First-principles data

Formula; Symmetry; Theory; Unit-cell volume [Å³]; Number of atoms in the cell
Rh3Tl4In2; I4/mcm; r²SCAN; 769.0; 36